DFT results

In experiments on CuMn2O4 (Fd-3m), the density is 5270 kg/m³, or 5.27 g/cm³. r²SCAN gives monoclinic copper manganite (C2/m, monoclinic) a density of 5.50 g/cm3, an E_hull (compound itself excluded from the hull) of 16 meV atom⁻¹, a cohesive energy per atom of 4.81 eV/atom and a DOS at EF of 0.28 per eV per atom.
RPBE gives aluminum (biaxially strained by -0.5% in the (110) plane) (remark: doubtful: the k-mesh, or the interpolation on it, may be too coarse) an E(ε) − E(0) of -0.004 meV atom⁻¹ and an average in-plane stress (tensile positive) of -0.356 GPa.
spin-polarised G₀W₀@HSE06 predicts that orthorhombic BaMn2O3 (Immm, orthorhombic) has a separation between the conduction band edge and the lowest unoccupied d level in G₀W₀ starting from HSE06 of 1.64 eV.
As measured, ZnAl2Se4 (I-4) has a bulk modulus of 43.7 GPa (defect chalcopyrite, second-order Birch-Murnaghan fit, high-pressure X-ray diffraction). PET-OMAD-S (machine-learned potential) predicts that defect chalcopyrite zinc aluminum selenide has a bulk modulus B of 41 GPa.
r²SCAN predicts that cubic Li2ZrAu (F-43m, cubic) has an average volume per atom of 17.0 Å3/atom.
r²SCAN+rVV10 predicts that pentahydrite (MgSO4·5H2O) has a formation energy from the elements of -1.40 eV/atom.
DFT-LDA gives a Zn atom occupying a Cu lattice site in tetragonal RuCuAl4 (I422, tetragonal) (sublattice concentration 1/4) (remark: doubtful: it includes the strain energy of another functional's geometry) a substitution energy E_sub of 0.40 eV.
r²SCAN gives trigonal CaLu2Au3 (P-3m1, trigonal) a bulk modulus B of 83 GPa.